Mg6Cu16Si7-type Ta₆Ni₁₆Ge₇; PET-OMat corrected by r2SCAN, by thermodynamic integration; melting temperature from a DFT-corrected interatomic potential 1393 K; ΔH_fus (DFT-corrected potential) 583 kJ/mol; volume change on melting (DFT-corrected potential) 5.5 %
Ti₅ZnSb₂ in No. 140; PET-MAD corrected by r2SCAN+rVV10, by thermodynamic integration; melting temperature from a DFT-corrected interatomic potential 1820 K; ΔH_fus (DFT-corrected potential) 236.8 kJ/mol; volume change on melting (DFT-corrected potential) 6.6 %